{"compound": "Cu₂Sc₂STe₃", "space_group": "C2", "method": "optB88-vdW", "unit cell volume [Å³]": 382.6, "number of formula units Z": 2}
{"compound": "RbTlHfF6", "space_group": "P312", "method": "vdW-DF3-opt2", "unit cell volume (Z = 1) [Å³]": 188.1}
{"compound": "LaIr₃Rh₂", "space_group": "P6/mmm", "method": "MS-PBEl", "unit cell volume [Å³]": 103.8, "number of formula units Z": 1}
{"compound": "RuNiGeSi", "space_group": "P2₁", "method": "SevenNet-0 (machine-learned potential)", "unit cell volume (8 atoms) [Å³]": 107.2}
{"compound": "Zr3PdNi3As4", "space_group": "Pm", "method": "SOGGA", "unit cell volume (Z = 1) [Å³]": 176.7, "volume per atom [Å³]": 16.06}
{"compound": "WBiO₄", "space_group": "Pnc2", "method": "PBEsol", "unit cell volume (12 atoms) [Å³]": 169.0}
{"compound": "hexagonal close-packed Zr", "method": "SevenNet-0 (machine-learned potential)", "unit cell volume (2 atoms) [Å³]": 46.95}
{"compound": "Ga₂AlAs₂Sb", "space_group": "Cm", "method": "PBE", "unit cell volume [Å³]": 309.0, "number of formula units Z": 2, "volume per atom [Å³]": 25.75}
{"compound": "ZnSiAsBi", "space_group": "R3m", "method": "PET-OMAD-S (machine-learned potential)", "unit cell volume (hexagonal axes) [Å³]": 307.1, "number of formula units Z": 3}
{"compound": "cubic SrNiO₃", "method": "r2SCAN", "unit cell volume (Z = 1) [Å³]": 54.99, "volume per atom [Å³]": 11.00}
{"compound": "Pd₅HgSe", "space_group": "P4/mmm", "method": "r2SCAN", "unit cell volume [Å³]": 116.0, "number of formula units Z": 1}
{"compound": "Zr₂BC", "space_group": "Amm2", "method": "r2SCAN+SOC", "unit cell volume (8 atoms) [Å³]": 101.8}